When AlV6Ge in Pm-3, No. 200 is calculated with r2SCAN meta-GGA, the unit cell volume is 107.8 Å³ and the number of atoms in the cell is 8.
When NaLi4NBr2 in R-3m is calculated with r2SCAN meta-GGA, the unit cell volume (hexagonal axes) is 396.4 Å³, the number of atoms in the cell is 24 and the volume per atom is 16.52 Å³.
We ran rev-vdW-DF2 on P-WCu2S4 and found that its unit cell volume (7 atoms) is 152.9 Å³.
When body-centered tetragonal In is calculated with vdW-DF3-opt2, the unit cell volume is 53.35 Å³ and the number of atoms in the cell is 2.
When Mn2GeC in P6_3/mmc, No. 194 is calculated with GGA-PBEsol, the unit cell volume (Z = 2) is 85.44 Å³.
When TiGeO4 in P2_1/c, No. 14 is calculated with GGA-PBEsol, the unit cell volume is 118.9 Å³ and the number of formula units Z is 2.
When Cd4Zn2Se5Te in Cm is calculated with HSE06 hybrid DFT, the unit cell volume is 671.2 Å³ and the number of formula units Z is 2.
We ran HSE06 hybrid DFT on RaAgSeF in Cmme and found that its unit cell volume (16 atoms) is 410.2 Å³ and its volume per atom is 25.64 Å³.